Computed values

[r²SCAN+rVV10] InSnTe (R-3m, No. 166): unit cell volume (hexagonal axes, Z = 6) = 647.5 Å³
[BEEF-vdW] LaRhGa4SiGe (P4mm, No. 99): unit cell volume = 154.7 Å³, number of atoms in the cell = 8, volume per atom = 19.34 Å³
[PET-OMat-S (machine-learned potential)] Mg3Sc4Hf (P4/mmm, No. 123): unit cell volume (8 atoms) = 188.4 Å³
[GGA-PBE] half-Heusler LiZnSb: unit cell volume (12 atoms) = 250.9 Å³
[GGA-PBEsol] La4In3 (R-3): unit cell volume (hexagonal axes, Z = 6) = 1246 Å³
[r²SCAN] Al2(SeO4)3 (R-3): unit cell volume (hexagonal axes) = 1332 Å³, number of atoms in the cell = 102
[r²SCAN] Mg2Zn2S3Se (R3m, No. 160): unit cell volume (hexagonal axes) = 524.0 Å³, number of formula units Z = 3
[r²SCAN] GeSn2Si (Cm): unit cell volume = 473.3 Å³, number of formula units Z = 4
[r²SCAN] Zr2SbN2 (P63/mmc, No. 194): unit cell volume = 168.9 Å³, number of formula units Z = 2
[PBE+U] Ag4FeNi3O8 (C2/m, No. 12): unit cell volume = 390.4 Å³, number of formula units Z = 2, volume per atom = 12.20 Å³
[r²SCAN+rVV10] C6H5FN2O4 (Pc, No. 7): unit cell volume = 386.3 Å³, number of formula units Z = 2, volume per atom = 10.73 Å³
[HSE] Heusler Ru2MnSi (Fm-3m, No. 225): unit cell volume (Z = 4) = 204.0 Å³, volume per atom = 12.75 Å³
[r²SCAN] Sc3GeSe2 (Immm, No. 71): unit cell volume = 247.8 Å³, number of formula units Z = 2, volume per atom = 20.65 Å³
[r²SCAN] Ca5Sn3F (I4/mcm, No. 140): unit cell volume (36 atoms) = 997.6 Å³
[SG4] Sc3Ru2Tl (P4/mmm, No. 123): unit cell volume (Z = 1) = 108.3 Å³, volume per atom = 18.06 Å³
[r²SCAN] Co7B (Im-3m, No. 229): unit cell volume (Z = 2) = 165.1 Å³